First-principles data

NbCoNiAl (space group F-43m), under biaxial strain of -0.5% in the (001) plane / PBEsol+DMFT / electronic specific-heat coefficient γ: 17.364 mJ/(mol K²)
FeGa6Ge2 (space group P-62m) / PBEsol+DMFT / electronic specific-heat coefficient γ: 8.811 mJ/(mol K²)
Co2PtNi (space group Pmma), at 8 GPa / PBEsol+DMFT / electronic specific-heat coefficient γ: 57.80 mJ/(mol K²)
Hf2TiN3(100) surface (space group P21/m), t_film = 5.4 Å / PBEsol+DMFT / electronic specific-heat coefficient γ: 4.320 mJ/(mol K²)
TiTa2CN2 (space group P3m1) / PBEsol+DMFT / electronic specific-heat coefficient γ: 13.116 mJ/(mol K²)
Sc2RuIn (space group P4/mmm) / PBEsol+DMFT / electronic specific-heat coefficient γ: 2.992 mJ/(mol K²)
Ir2Co (space group I4/mmm), (110) surface, 9.4 Å film / PBEsol+DMFT / electronic specific-heat coefficient γ: 21.162 mJ/(mol K²)
Ti5Ru (space group Cmmm) / PBEsol+DMFT / electronic specific-heat coefficient γ: 21.222 mJ/(mol K²)
Ru3Pt (space group Pm-3m), same cell size and shape as Fe3Pt / PBEsol+DMFT / electronic specific-heat coefficient γ: 11.536 mJ/(mol K²)
FeCoAl2 (space group Fm-3m) / PBEsol+DMFT / electronic specific-heat coefficient γ: 9.404 mJ/(mol K²)
HfTi2V2N5(110) surface (space group I4/mmm), t_film = 4.2 Å / PBEsol+DMFT / electronic specific-heat coefficient γ: 23.67 mJ/(mol K²)
Hf2TiFe4Ge4 (space group Immm) / PBEsol+DMFT / electronic specific-heat coefficient γ: 54.16 mJ/(mol K²)
Ti2Cr2N3 (space group I4/mmm), +6.75% shear, axes [110] and [001] / PBEsol+DMFT / electronic specific-heat coefficient γ: 26.467 mJ/(mol K²)
Fe2GeSi(110) surface (space group P4/mmm), t_film = 3.9 Å / PBEsol+DMFT / electronic specific-heat coefficient γ: 58.60 mJ/(mol K²)
MoSn3Se8 (space group P-3m1) / PBEsol+DMFT / electronic specific-heat coefficient γ: 9.49 mJ/(mol K²)
TaV2Ni6Hg3 (space group Cmmm) / PBEsol+DMFT / electronic specific-heat coefficient γ: 25.31 mJ/(mol K²)